We ran r2SCAN+U+rVV10 on Tl4MnCl6 (#128) and found that its total magnetic moment is 0.00 μB/formula unit.
We ran DFT-HSE06 on SrEu2Bi2 (P-3m1) (remark: another spin order may be lower) and found that its total spin moment is 14.0 μB per formula unit.
When Mn2Pt5Co (#156) is calculated with MS0 (remark: another spin order may be lower), the magnetic moment is 10.66 μB per formula unit.
We ran DFT-r2SCAN on CaZrN2 (I41/amd) and found that its total magnetic moment is 0.00 μB per formula unit.
We ran DFT-r2SCAN on CeSnOS2 (#129) and found that its total spin moment is 0.59 μB/formula unit.
We ran DFT-r2SCAN on SrGaGe (#187) and found that its magnetic moment is 0.00 μB/formula unit.
We ran DFT-r2SCAN on Fe3Ni3B2 (P21) and found that its total magnetic moment per formula unit is 8.30 μB.
We ran DFT-r2SCAN on Ce2OsSi (#160) and found that its net magnetic moment is 0.00 μB per formula unit.
We ran r2SCAN+rVV10 on V2MoS6 (#166) (remark: the magnetic order is undecided) and found that its magnetic moment is 2.0 μB/formula unit.
We ran DFT-r2SCAN on Y12Cu5In (Immm) and found that its net moment is 0.00 μB/formula unit.
We ran revPBE on orthorhombic VIr and found that its net magnetic moment is 0.00 μB/formula unit.
When CsFe2F7 (#65) is calculated with r2SCAN+U, the total magnetic moment per formula unit is 0.00 μB.
We ran DFT-PBE on Eu2Si (#62) and found that its net magnetic moment is 14.00 μB/formula unit.
We ran r2SCAN+rVV10 on B3AsO6 (#198) and found that its net magnetic moment is 0.00 μB/formula unit.
We ran r2SCAN+U+rVV10 on TiO(SO3) (#166) and found that its magnetic moment per formula unit is 0.00 μB.
We ran HSE06+D3 on WO2I2 (#15) and found that its magnetic moment is 0.00 μB per formula unit.